First-principles data

| Formula | Symmetry | Method | Result |
|---|---|---|---|
| Ba₂FeSbS₅ | Pnma, orthorhombic | r²SCAN+rVV10 | elastic constant C11 69.9 GPa; elastic constant C12 17.3 GPa; elastic constant C13 15.8 GPa; elastic constant C22 64.6 GPa; elastic constant C23 29.4 GPa; elastic constant C33 47.8 GPa |
| Ga₂TeS₂ | Cc, monoclinic | r²SCAN+rVV10 | elastic constant C11 65.6 GPa; elastic constant C12 16.7 GPa; elastic constant C13 15.1 GPa; elastic constant C22 40.1 GPa; elastic constant C23 26.0 GPa; elastic constant C33 92.1 GPa |
| YbPdSn | Pnma, orthorhombic | r²SCAN | elastic constant C11 108 GPa; elastic constant C12 48.0 GPa; elastic constant C13 62.0 GPa; elastic constant C22 144 GPa; elastic constant C23 83.9 GPa; elastic constant C33 135 GPa |
| Pt₄GaSi₃ | Pm, monoclinic | r²SCAN | elastic constant C44 100 GPa; elastic constant C55 103 GPa; elastic constant C66 65.9 GPa; elastic constant C15 6.5 GPa; elastic constant C25 2.5 GPa; elastic constant C35 -5.5 GPa |